Calculated properties

Formula	Space group	Theory	Result
ZrPt₈	I4/mmm	EAM (force field)	unit cell volume (18 atoms) 287.7 Å³; volume per atom 15.98 Å³
LuGaO₃	Imma	SevenNet-0+D3(BJ) (machine-learned potential)	unit-cell volume 218.0 Å³; number of formula units Z 4
SrTi2ZrO6	P4/mmm	MACE-MPA-0 (machine-learned potential)	volume of the unit cell 118.2 Å³; number of atoms in the cell 10
In₃As₂Sb	I-4m2	PBE+D3	volume of the unit cell (12 atoms) 372.8 Å³